Calculated properties

1. Ni6TeSe7 [Cm], on the lattice of Pd6TeSe7: r2SCAN+rVV10 mean distance to the nearest neighbour 2.402 Å, mean distance from the Ni site to its 6 nearest neighbours 2.459 Å
2. U2Co2In [P4/mbm], (100) surface, 7.3 Å film: PBEsol mean distance to the nearest neighbour 2.535 Å, distance between the film's outermost nuclei 5.804 Å, shortest distance between two atoms 2.438 Å
3. Sr2Pb2Mg2P2BiSb [Cm, #8], lattice fixed to that of Sr2Ca2Mg2P2BiSb: PBEsol mean distance to the nearest neighbour 2.800 Å, mean distance from the Pb site to its first shell of neighbours 2.755 Å
4. Cu2NiLa [R-3m, #166], lattice fixed to that of SrNiCu2: r2SCAN mean distance to the nearest neighbour 2.577 Å, mean distance from the La site to its 14 nearest neighbours 3.311 Å
5. LuYO3 [Pnma, #62], +3% biaxial strain parallel to (100), zero out-of-plane strain: r2SCAN mean distance to the nearest neighbour 2.232 Å, shortest distance from Lu to its first shell of neighbours 2.211 Å, longest distance from Lu to its first shell of neighbours 2.337 Å
6. CoTi2 [I4/mcm, #140], lattice fixed to that of Zr2Co: r2SCAN mean distance to the nearest neighbour 2.687 Å, mean distance from the Ti site to its 15 nearest neighbours 3.174 Å
7. TaW6 [R-3], (10-10) surface, 10.3 Å film: r2SCAN mean distance to the nearest neighbour 2.662 Å, distance between the film's outermost nuclei 9.410 Å, shortest distance between two atoms 2.521 Å
8. Sc2InAlN4 [Pm], +2% uniaxial strain along [010], other dimensions held: r2SCAN mean distance to the nearest neighbour 2.013 Å, shortest distance from N to its first shell of neighbours 1.890 Å, longest distance from N to its first shell of neighbours 2.222 Å
9. Ni7PtCoFe3 [Pmmm, #47], +1% biaxial strain parallel to (001), zero out-of-plane strain: PBEsol mean distance to the nearest neighbour 2.482 Å, shortest distance from Fe to its first shell of neighbours 2.467 Å, longest distance from Fe to its first shell of neighbours 2.579 Å
10. IrScY(10-10) [P-62m, #189], 18.3-Å-thick slab: r2SCAN mean distance to the nearest neighbour 2.746 Å, distance between the film's outermost nuclei 17.23 Å, shortest distance between two atoms 2.482 Å
11. Sn3Mg4 [Immm, #71], strained +1.8% in shear between [100] and [010]: r2SCAN mean distance to the nearest neighbour 3.105 Å, shortest distance from Mg to its first shell of neighbours 3.058 Å, longest distance from Mg to its first shell of neighbours 3.339 Å
12. Al2Zn2Sr, (100)-oriented film, ~8 Å thick, indexed on the ordered crystal's axes, outermost Al replaced by Ga: PBEsol mean distance to the nearest neighbour 2.683 Å, height between the outermost atoms 6.432 Å, distance from a replaced site to the nearest atom of the rest of the film 2.531 Å
13. Ca2LaY [P4mm], (110) surface, 5.3 Å film: r2SCAN mean distance to the nearest neighbour 3.501 Å, distance between the film's outermost nuclei 2.841 Å, shortest distance between two atoms 3.338 Å
14. CsCl-type AgSc(110), 7.2-Å-thick slab: r2SCAN mean distance to the nearest neighbour 2.885 Å, distance between the film's outermost nuclei 4.794 Å, shortest distance between two atoms 2.826 Å
15. NiMoSrP2(100) [I-4m2, #119], 7.8-Å-thick slab: PBEsol mean distance to the nearest neighbour 2.431 Å, distance between the film's outermost nuclei 5.826 Å, shortest distance between two atoms 2.203 Å
16. 2H-WSe2 [P63/mmc, #194], strained +1.5% in shear between [11-20] and [0001]: HSE06+D3 mean distance to the nearest neighbour 2.514 Å, shortest distance from W to its first shell of neighbours 2.514 Å, longest distance from W to its first shell of neighbours 2.515 Å